DFT results

compound & symmetry & theory & result \\
\hline
Co3Bi2Se2 & C2/m & r²SCAN+rVV10 & maximum sphere-projected spin moment 1.32 Bohr magnetons \\
NiAsF & P2/m & DFT-r2SCAN & maximum sphere-projected spin moment 1.51 Bohr magnetons \\
Sc8BiSb2 & C2/m & DFT-r2SCAN & maximum sphere-projected spin moment 0.41 Bohr magnetons \\
Ba8Mn8O21 & Pm & r²SCAN+U & maximum sphere-projected spin moment 3.19 Bohr magnetons; mean spin splitting ⟨ΔE_s⟩ of the filled bands (topmost 1 eV) 0.006 eV; average spin splitting in the lowest 1 eV of unoccupied states 0.013 eV \\